compound; symmetry; method; Drude plasma frequency calculated with r2SCAN [eV]; ρ(300 K) for 8 nm × 8 nm wire from r2SCAN [μΩ-cm]; phonon-limited electrical resistivity at 77 K from the Ziman formula [μΩ-cm]; Drude relaxation time at 300 K (r2SCAN) [fs]; temperature coefficient of the phonon-limited resistivity at 300 K in r2SCAN [% per K]; r2SCAN electrical resistivity anisotropy ratio (max/min)
NiPd3Si4; P21/m; r2SCAN meta-GGA; 5.08; 21.3; 2.52; 11.4; 0.370; 1.44